We ran v2-sregTM on B19 AuTi (space group Pmma, orthorhombic) (remark: other calculations of this phase find no net moment) and found that its total spin moment per formula unit is 0.99 μB. When Sr2Cu3O4I2 (space group I4/mmm) is calculated with PW91 (remark: doubtful), the total spin moment per formula unit is 0.00 μB. When Cu2YGdO4 (space group P-3m1, trigonal) is calculated with r2SCAN, the total spin moment per formula unit is 0.00 μB. When Ti3N (space group R-3c, rhombohedral) is calculated with r2SCAN, the total spin moment per formula unit is 0.00 μB. When FeCo (space group C2/m, monoclinic) is calculated with rMS-RPBEl (remark: doubtful), the total spin moment per formula unit is 3.97 μB. We ran PBE on calcium telluride (space group P63/mmc, hexagonal) and found that its total spin moment per formula unit is 0.00 μB. We ran PBE on Pt5P2 (space group C2/c, monoclinic) and found that its total spin moment per formula unit is 0.00 μB. We ran HSE06+D3 on stannite CdCu2SiTe4 and found that its total spin moment per formula unit is 0.00 μB. We ran r2SCAN+U on NiMg2F7 (space group P-1, triclinic) (remark: the magnetic order is undecided) and found that its total spin moment per formula unit is 0.00 μB. We ran HSE06 on BeLiP (space group P4/nmm, tetragonal) and found that its total spin moment per formula unit is 0.00 μB. When Ga3MnNa3O8 (space group R-3m, rhombohedral) is calculated with r2SCAN+U, the total spin moment per formula unit is 0.00 μB. When C4N4S (space group P-1, triclinic) is calculated with r2SCAN+D4, the total spin moment per formula unit is 0.00 μB.